TiNiSi-type YPdAl by PET-OMat-S (machine-learned potential) => unit cell volume 240.6 Å³, number of atoms in the cell 12
rhombohedral PbHg2Zn2Se5 [R3m, rhombohedral] by PET-OMat-S (machine-learned potential) => cell volume V (hexagonal axes, Z = 3) 878.5 Å³, volume per atom 29.28 Å³
tetragonal Ag2WTe4 [I-42m, tetragonal] by rVV10 => volume of the conventional unit cell 448.7 Å³, number of atoms in the cell 14
SnGe [F-43m] by GFN1-xTB (tight binding) => volume of the conventional unit cell (8 atoms) 226.2 Å³